DFT results

Task: estimate the r²SCAN result for tetragonal Ca2Ni3RuGe4 in P-4m2, #115.
Answer: colour parameter L* 79, redness (a*) 0.00, color parameter b* 12 and chroma C* 12